Simulation summary

compound, symmetry, system, method, remark, result, experiment
KCdVBr6, C2/c, -, r2SCAN+U+rVV10, -, volume 31.6 Å³/atom, -
Sr3AlTi2O9, P-3m1, -, DFT-r2SCAN, -, principal EFG component Vzz at the Al site 0.05 ×10²¹ V/m²; η of the EFG at Al 0.00; abs(CQ) for Al 0.163 MHz; highest-frequency Al NQR line 0.049 MHz; principal EFG component Vzz at the Ti site 0.01 ×10²¹ V/m², -
CaFe3Al9, C2/m, -, DFT-r2SCAN, -, shear modulus G 76.2 GPa; E 183 GPa; Poisson coefficient 0.20; crystal density 3.77 g/cm³; modulus of hydrostatic compression 102 GPa; AU 0.18, -
almandine (Fe3Al2Si3O12), -, -, BEEF-vdW, in its own antiferromagnetic order, net magnetic moment μ 0.00 μ_B/atom, -
RbCoF3 (rubidium cobalt fluoride), Cmcm, -, r2SCAN+U, -, E_above_hull 9 meV atom⁻¹; crystal density 4.58 g/cm³, "RbCoF3 (perovskite (cubic), Pm-3m): density = 4.757 g/cm³ (295 K, X-ray)"
BaCu2Ge, Pmmn, -, DFT-r2SCAN, -, avg. Im ε_inter for λ from 800 to 2500 nm 20, -
C3H6O2, Pnma, -, r2SCAN+rVV10 shifted to the HSE06 gap, -, photon energy at which the direct absorption coefficient reaches 1 μm⁻¹ 6.14 eV; calculated optical absorption onset relative to Eg 0.49 eV; photon energy at which the direct absorption coefficient reaches 10 μm⁻¹ 6.42 eV; optical absorption coefficient for vertical transitions at a wavelength of 589 nm 0.00 per μm; ideal solar conversion efficiency of a 0.5 micron thick PV cell without phonon-assisted absorption 0.0 %, -
TmFe6Sn6, P6/mmm, (10-11) surface plane, DFT-r2SCAN, -, surface formation energy 1.05 J/m², -
CuVS2, R3m, -, DFT-r2SCAN, -, shear modulus G 57.5 GPa; E 143 GPa; Poisson coefficient 0.24; crystal density 4.82 g/cm³; modulus of hydrostatic compression 87.5 GPa; AU 0.51, -
La2CrRh3As4, P-4m2, -, r2SCAN with spin–orbit coupling, -, La orbital magnetic moment (spin quantization axis along a) -0.001 Bohr magnetons, -
La3Te2S, P-3m1, at 6 GPa, DFT-r2SCAN, -, calculated band gap 0.00 eV, -
LiAl3B8, P6/mmm, -, DFT-r2SCAN, -, formation energy per atom -0.13 eV per atom, -